Calculated properties

Q: What does r²SCAN+rVV10 give for C14H16Cl2N4O4 (C2/c)?
A: The unit cell volume is 1549 Å³ and the number of atoms in the cell is 160.

Q: What does r2SCAN give for TiNbGaAl (Pmmm)?
A: The unit cell volume is 64.03 Å³ and the number of atoms in the cell is 4.

Task: estimate the MACE-MPA-0 (machine-learned potential) result for Zn5CdS2Se4 (P1).
Answer: unit cell volume (12 atoms) 281.9 Å³

Task: estimate the r²SCAN+U result for CeCrOsO6 (P21/c).
Answer: unit cell volume (Z = 4) 419.0 Å³

Task: estimate the PET-MAD-S 1.6 (machine-learned potential) result for cubic CsI.
Answer: unit cell volume 97.34 Å³, number of formula units Z 1 and volume per atom 48.67 Å³

Q: What does HSE06 give for Ti3Pb (P63/mmc)?
A: The unit cell volume is 145.4 Å³ and the number of formula units Z is 2.

Q: What does HSE12s give for BaAu2GaGe (F222)?
A: The unit cell volume is 467.6 Å³ and the number of formula units Z is 4.

Task: estimate the PET-OMat-S (machine-learned potential) result for Al5N2As3 (R3m).
Answer: unit cell volume (hexagonal axes, Z = 3) 534.2 Å³

Q: What does BEEF-vdW give for Sr2PdGa3 (P63/mmc)?
A: The unit cell volume (12 atoms) is 273.6 Å³.

Task: estimate the r²SCAN+rVV10 result for CaRuCuAs2 (P4/nmm).
Answer: unit cell volume 173.9 Å³, number of atoms in the cell 10 and volume per atom 17.39 Å³

Q: What does PBEsol give for GeWO5 (Amm2)?
A: The unit cell volume (Z = 2) is 173.4 Å³.

Task: estimate the PBE result for KLaRu2O6 (P4/mmm).
Answer: unit cell volume 123.6 Å³ and number of atoms in the cell 10

Task: estimate the r²SCAN+rVV10 result for TaNiSi (C2/m).
Answer: unit cell volume 158.5 Å³ and number of atoms in the cell 12

Task: estimate the r²SCAN+rVV10 result for AsSb2S4 (R-3m).
Answer: unit cell volume (hexagonal axes, 21 atoms) 477.5 Å³

Task: estimate the r2SCAN result for Sr2Ge3 (P41212).
Answer: unit cell volume 1142 Å³ and number of atoms in the cell 40

Q: What does r2SCAN give for ZnPt3O6 (Cmmm)?
A: The unit cell volume (20 atoms) is 224.2 Å³.